Computed values

| Compound | Symmetry | Functional | Result | measured |
|---|---|---|---|---|
| Ag₅Mg₂Li₅ | C2/m | r2SCAN meta-GGA | distance to the convex hull 20 meV per atom; atomization energy per atom 2.30 eV atom⁻¹; density of states at the Fermi level 0.29 per eV per atom; unrenormalised electronic heat capacity coefficient 8.3 mJ/(mol K²); crystal density 5.11 g/cm^3 | - |
| Cr₃P₄O₁₆ | Cccm | r2SCAN+U+rVV10 | distance to the convex hull 141 meV per atom; density of states at the Fermi level 0.31 per eV per atom; unrenormalised electronic heat capacity coefficient 16.6 mJ/(mol K²); crystal density 2.86 g/cm^3 | - |
| PtY₂ | Cmc2₁ | r2SCAN meta-GGA | distance to the convex hull 53 meV per atom; atomization energy per atom 5.59 eV atom⁻¹; density of states at the Fermi level 0.87 per eV per atom; unrenormalised electronic heat capacity coefficient 6.12 mJ/(mol K²); crystal density 7.87 g/cm^3; formation enthalpy with spin-orbit coupling -0.930 eV atom⁻¹ | - |
| Sr2Rh3ZnSb4 | P-4m2 | r2SCAN meta-GGA | distance to the convex hull 73 meV per atom; atomization energy per atom 3.86 eV atom⁻¹; density of states at the Fermi level 0.44 per eV per atom; unrenormalised electronic heat capacity coefficient 10.4 mJ/(mol K²); crystal density 7.62 g/cm^3; formation enthalpy with spin-orbit coupling -0.702 eV atom⁻¹ | - |
| Al₃CdLi₄ | P4̄m2 | r2SCAN meta-GGA | distance to the convex hull 0.0 meV per atom; atomization energy per atom 2.50 eV atom⁻¹; density of states at the Fermi level 0.18 per eV per atom; unrenormalised electronic heat capacity coefficient 3.44 mJ/(mol K²); crystal density 2.81 g/cm^3 | - |
| Sc4NiPt2Ag | R-3m | r2SCAN meta-GGA | distance to the convex hull 8 meV per atom; atomization energy per atom 5.24 eV atom⁻¹; density of states at the Fermi level 0.59 per eV per atom; unrenormalised electronic heat capacity coefficient 11.20 mJ/(mol K²); crystal density 8.65 g/cm^3; formation enthalpy with spin-orbit coupling -0.855 eV atom⁻¹ | - |
| ZnAu₅Cu₄ | P4/mmm | r2SCAN meta-GGA | distance to the convex hull 7 meV per atom; atomization energy per atom 3.50 eV atom⁻¹; density of states at the Fermi level 0.28 per eV per atom; unrenormalised electronic heat capacity coefficient 6.5 mJ/(mol K²); crystal density 14.7 g/cm^3; formation enthalpy with spin-orbit coupling -0.098 eV atom⁻¹ | - |
| AlZnMg₁₄O₁₆ | Pmmm | r2SCAN meta-GGA | distance to the convex hull 110 meV per atom; atomization energy per atom 5.14 eV atom⁻¹; density of states at the Fermi level 0.019 per eV per atom; unrenormalised electronic heat capacity coefficient 1.6 mJ/(mol K²); crystal density 3.78 g/cm^3 | - |
| Pt₁₂FeHf₃ | P4/mmm | r2SCAN meta-GGA | distance to the convex hull 0.0 meV per atom; atomization energy per atom 6.68 eV atom⁻¹; density of states at the Fermi level 0.29 per eV per atom; unrenormalised electronic heat capacity coefficient 10.9 mJ/(mol K²); crystal density 19.34 g/cm^3; formation enthalpy with spin-orbit coupling -0.913 eV atom⁻¹ | - |
| Ti2TaW6 | C2/m | r2SCAN meta-GGA | distance to the convex hull 29 meV per atom; atomization energy per atom 7.29 eV atom⁻¹; density of states at the Fermi level 0.85 per eV per atom; unrenormalised electronic heat capacity coefficient 18.00 mJ/(mol K²); crystal density 15.83 g/cm^3; formation enthalpy with spin-orbit coupling -0.047 eV atom⁻¹ | - |
| Al₂Pt₂Sr | P4/nmm | r2SCAN meta-GGA | distance to the convex hull 11 meV per atom; atomization energy per atom 5.13 eV atom⁻¹; density of states at the Fermi level 0.47 per eV per atom; unrenormalised electronic heat capacity coefficient 5.55 mJ/(mol K²); crystal density 8.94 g/cm^3; formation enthalpy with spin-orbit coupling -1.036 eV atom⁻¹ | - |
| SnAgY | P4/nmm | r2SCAN meta-GGA | distance to the convex hull 39 meV per atom; atomization energy per atom 4.04 eV atom⁻¹; density of states at the Fermi level 0.22 per eV per atom; unrenormalised electronic heat capacity coefficient 1.56 mJ/(mol K²); crystal density 7.24 g/cm^3; formation enthalpy with spin-orbit coupling -0.629 eV atom⁻¹ | - |
| Ga₉Fe₂Sr | P6/mmm | r2SCAN meta-GGA | distance to the convex hull 53 meV per atom; atomization energy per atom 3.26 eV atom⁻¹; density of states at the Fermi level 0.13 per eV per atom; unrenormalised electronic heat capacity coefficient 3.6 mJ/(mol K²); crystal density 6.63 g/cm^3 | - |
| TaRu | Pmma | r2SCAN meta-GGA | distance to the convex hull 27 meV per atom; atomization energy per atom 7.53 eV atom⁻¹; density of states at the Fermi level 0.45 per eV per atom; unrenormalised electronic heat capacity coefficient 2.12 mJ/(mol K²); crystal density 14.88 g/cm^3; formation enthalpy with spin-orbit coupling -0.411 eV atom⁻¹ | TaRu (L1_0, P4/mmm): density = 14.83 g/cm³ |
| AlAg₂CaS₄ | I4̄2m | r2SCAN meta-GGA | distance to the convex hull 70 meV per atom; atomization energy per atom 3.93 eV atom⁻¹; density of states at the Fermi level 0.39 per eV per atom; unrenormalised electronic heat capacity coefficient 7.36 mJ/(mol K²); crystal density 4.10 g/cm^3 | - |
| UAsTe | P4/nmm | r2SCAN+rVV10 | distance to the convex hull 9 meV per atom; atomization energy per atom 4.84 eV atom⁻¹; density of states at the Fermi level 0.77 per eV per atom; unrenormalised electronic heat capacity coefficient 5.43 mJ/(mol K²); crystal density 9.46 g/cm^3; formation enthalpy with spin-orbit coupling -0.975 eV atom⁻¹ | UAsTe (UGeTe type, I4/mmm): density = 9.836 g/cm³ (X-ray diffraction) |